Calculated properties

- C18H16N2O (P-1): r2SCAN+rVV10 shifted to the HSE06 gap onset of direct absorption at 10 per μm 3.25 eV, direct absorption at 589 nm 0.00 per μm, efficiency of an ideal solar cell 0.5 μm thick by direct absorption 3.9 %
- Mg2CdSeS2 (Cmc21, No. 36): r2SCAN+rVV10 (remark: without LO-TO splitting) highest zone-center phonon frequency 351 cm⁻¹
- Na4CaP2 (R-3m, No. 166): r2SCAN meta-GGA mean electron effective mass 0.19 electron masses
- Sr3AuN (Pm-3m, No. 221): optB88-vdW lowest optical phonon at the zone centre (negative if imaginary) 40.61 cm⁻¹
- Sc4Ir2Mg (R-3m, No. 166): N12 computed band gap 0.00 eV
- SrLaZrTaO4N2 (Pc, No. 7): HSE06 hybrid DFT computed band gap with spin-orbit coupling 2.57 eV
- huntite-type ErAl3(BO3)4, negative charge carriers (e⁻): r2SCAN+SOC Seebeck coefficient at 900 K (doping 1e+18 per cm³) -782 μV/K, Seebeck coefficient at 900 K (doping 1e+19 per cm³) -583 μV/K, Seebeck coefficient at 900 K (doping 1e+20 per cm³) -384 μV/K, Seebeck coefficient at 900 K (doping 1e+21 per cm³) -182 μV/K
- NaMnCrF6 (P321, No. 150): r2SCAN+U (remark: without LO-TO splitting) highest zone-center phonon frequency 575 cm⁻¹
- Y2Mn2B2C (C2/m): r2SCAN meta-GGA elastic constant (C44) 60.7 GPa, elastic constant (C55) 79.9 GPa, elastic constant (C66) 74.5 GPa, elastic constant (C15) -5.9 GPa, elastic constant (C25) 13.9 GPa, elastic constant (C35) -23.5 GPa
- Ca2Pd3Ge (R-3m, No. 166): r2SCAN meta-GGA elastic constant (C11) 162 GPa, elastic constant (C12) 61.6 GPa, elastic constant (C13) 67.2 GPa, elastic constant (C33) 180 GPa, elastic constant (C44) 21.2 GPa, elastic constant (C14) 2.4 GPa
- Mn2Ti3Sb(PO4)6 (R3, No. 146): r2SCAN+U electron density of states mass 26 m_e, effective density of conduction states at 300 K 3.4e+21 per cm³, distance to the next conduction band of its spin 0.08 eV, distance to the conduction bottom of the other spin 0.01 eV, hole density of states mass 16 m_e, effective density of valence states at 300 K 1.6e+21 per cm³
- Ta3Mo3N4 (P4mm): r2SCAN meta-GGA formation energy -0.86 eV per atom
- La2Pd2Ge (C2/c, No. 15): r2SCAN meta-GGA elastic constant (C46) 2.7 GPa
- Ag3P11 (Cm): r2SCAN meta-GGA largest longitudinal e 0.20 C/m², largest longitudinal d 2.5 pC/N, largest shear d 3.5 pC/N, size of hydrostatic d 0.9 pC/N, largest longitudinal g 25.5 mV m/N, largest thickness coupling k2 0.4 %
- CdHg3Te4 (Amm2), +5.4% shear strain between [001] and [100]: r2SCAN meta-GGA (remark: without LO-TO splitting) highest zone-center phonon frequency 142 cm⁻¹
- Sn2SeS (P21/m, No. 11): r2SCAN+rVV10 nearest neighbours (Sn–S) 2.64 Å, nearest neighbours (Sn–Se) 2.76 Å
- Y2Si2O7 (P21/m, No. 11): SOGGA11 (remark: doubtful: it includes the strain energy of another functional's geometry) formation energy -2.92 eV per atom
- Cs2Cu2NpTe4 (C2/m): r2SCAN+rVV10 energy above hull 0.0 meV/atom, cohesive energy 3.68 eV/atom, density 6.39 g/cm³, formation energy with spin-orbit coupling -0.923 eV/atom
- Tl2NiInF6 (Fm-3m, No. 225): HSE06 hybrid DFT sizes of the largest moments within atomic spheres (Ni) 1.70 μB, sizes of the largest moments within atomic spheres (In) 0.18 μB
- Au5In2Bi2 (P-3m1): r2SCAN meta-GGA (remark: doubtful: it relaxed to a cell whose proportions differ from the given one's by over 8%) volume 23.6 Å³ per atom
- C11H19Cl2FeN2PS (P-1, No. 2): r2SCAN+rVV10 formation energy -0.24 eV per atom
- NiBi2 (C2/m): r2SCAN+rVV10 volume 23.5 Å³ per atom
- LaAgO2 (P63/mmc, No. 194): DFT (PBEsol) lowest optical phonon at the zone centre (negative if imaginary) 25.70 cm⁻¹, mean electronic relative permittivity 4.945, long-wavelength refractive index (mean over directions) 2.224, birefringence (extraordinary less ordinary index) -0.067
- Ru3As7P5 (P1), +3% uniaxial strain along [010]: DFT (PBEsol) energy relative to the unstrained cell 8.629 meV/atom, uniaxial stress, positive in tension 5.335 GPa